{"formula": "TlLuO2", "sg": "R-3m", "xc": "PET-MAD-S 1.6+D3(BJ) (machine-learned potential)", "conventional cell volume (hexagonal axes, Z = 3) [Å³]": 191.6, "volume per atom [Å³]": 15.97}
{"formula": "SnGeC14", "sg": "Imm2", "xc": "PET-MAD-S 1.6 (machine-learned potential)", "conventional cell volume [Å³]": 246.3, "number of formula units Z": 2, "volume per atom [Å³]": 7.697}
{"formula": "MnPt4Cu3", "sg": "I4/mmm", "xc": "r2SCAN", "conventional cell volume [Å³]": 220.2, "number of atoms in the cell": 16, "volume per atom [Å³]": 13.76}
{"formula": "Cs2IBr", "sg": "P4/mmm", "xc": "AM05", "conventional cell volume [Å³]": 177.7, "number of formula units Z": 1, "volume per atom [Å³]": 44.43}
{"formula": "CdInAsTe", "sg": "R3m", "xc": "r2SCAN", "conventional cell volume (hexagonal axes) [Å³]": 380.2, "number of atoms in the cell": 12}
{"formula": "bcc Au", "xc": "SCAN+rVV10", "conventional cell volume [Å³]": 33.84, "number of atoms in the cell": 2, "volume per atom [Å³]": 16.92}
{"formula": "Hg3ZnS2Se2", "sg": "Pmm2", "xc": "PET-OMAD-S (machine-learned potential)", "conventional cell volume [Å³]": 202.0, "number of formula units Z": 1}
{"formula": "Pb3Cd2Te5", "sg": "R-3m", "xc": "PBEsol", "conventional cell volume (hexagonal axes) [Å³]": 921.8, "number of formula units Z": 3}
{"formula": "Ag2FeSnSe4", "sg": "Pmn21", "xc": "r2SCAN+rVV10", "conventional cell volume [Å³]": 413.6, "number of atoms in the cell": 16}
{"formula": "MgAl2TiO6", "sg": "R3", "xc": "r2SCAN+U", "conventional cell volume (hexagonal axes, Z = 3) [Å³]": 279.6}
{"formula": "AlB2", "sg": "P6/mmm", "xc": "HSE06", "conventional cell volume [Å³]": 25.35, "number of atoms in the cell": 3}
{"formula": "SrNiIn3", "sg": "Pnma", "xc": "r2SCAN", "conventional cell volume (20 atoms) [Å³]": 471.0, "volume per atom [Å³]": 23.55}
{"formula": "MgBeGe", "sg": "P4/nmm", "xc": "r2SCAN", "conventional cell volume [Å³]": 92.64, "number of formula units Z": 2}
{"formula": "LaScRu4", "sg": "P-3m1", "xc": "PBE", "conventional cell volume [Å³]": 212.9, "number of atoms in the cell": 12}
{"formula": "Na3H2I", "sg": "Immm", "xc": "r2SCAN", "conventional cell volume (12 atoms) [Å³]": 244.0}
{"formula": "Zr3C", "sg": "Pnma", "xc": "r2SCAN", "conventional cell volume (Z = 4) [Å³]": 306.1}
{"formula": "Cu2ZnGeS4", "sg": "P-42m", "xc": "r2SCAN", "conventional cell volume (Z = 1) [Å³]": 148.0, "volume per atom [Å³]": 18.50}
{"formula": "Zr3C2S", "sg": "P63/mmc", "xc": "MACE-MPA-0 (machine-learned potential)", "conventional cell volume (12 atoms) [Å³]": 175.3}
{"formula": "BiIn4SnSe8", "sg": "R3m", "xc": "r2SCAN+rVV10", "conventional cell volume (hexagonal axes) [Å³]": 1213, "number of formula units Z": 3, "volume per atom [Å³]": 28.89}
{"formula": "LiMgTeI", "sg": "R3m", "xc": "PET-OMat-S+D3(BJ) (machine-learned potential)", "conventional cell volume (hexagonal axes) [Å³]": 386.2, "number of formula units Z": 3}
{"formula": "Ti2GeO6", "sg": "Pbcn", "xc": "r2SCAN", "conventional cell volume [Å³]": 354.6, "number of atoms in the cell": 36}
{"formula": "Rb3TcO4", "sg": "I-42m", "xc": "MACE-MPA-0 (machine-learned potential)", "conventional cell volume (Z = 2) [Å³]": 356.3, "volume per atom [Å³]": 22.27}
{"formula": "Zn3Cd2S2Te3", "sg": "Cm", "xc": "HSE06", "conventional cell volume [Å³]": 547.1, "number of formula units Z": 2}
{"formula": "Mg3Al2N4", "sg": "C2/c", "xc": "PBEsol", "conventional cell volume [Å³]": 388.8, "number of atoms in the cell": 36}
{"formula": "Sr5O2(AsO3)(AsO4)", "sg": "P1", "xc": "HSEsol", "conventional cell volume (32 atoms) [Å³]": 530.2}
{"formula": "BaGa2Al2", "sg": "C2/m", "xc": "PBEsol", "conventional cell volume [Å³]": 451.3, "number of atoms in the cell": 20}
{"formula": "Mn3Pd6Pb", "sg": "C2/m", "xc": "r2SCAN", "conventional cell volume (40 atoms) [Å³]": 628.0, "volume per atom [Å³]": 15.70}
{"formula": "Mg3Ti2O7", "sg": "Cmc21", "xc": "HSE06", "conventional cell volume [Å³]": 481.0, "number of formula units Z": 4}
{"formula": "Mg6SSe2Te3", "sg": "Cm", "xc": "PBE", "conventional cell volume (24 atoms) [Å³]": 713.2}
{"formula": "Pt2HgTe3", "sg": "P-3m1", "xc": "PBEsol", "conventional cell volume (12 atoms) [Å³]": 290.5, "volume per atom [Å³]": 24.21}
{"formula": "Zn2AsN3", "sg": "Cmc21", "xc": "r2SCAN", "conventional cell volume (Z = 4) [Å³]": 275.6, "volume per atom [Å³]": 11.49}
{"formula": "NiGa2", "sg": "Pmm2", "xc": "r2SCAN", "conventional cell volume (72 atoms) [Å³]": 1049, "volume per atom [Å³]": 14.57}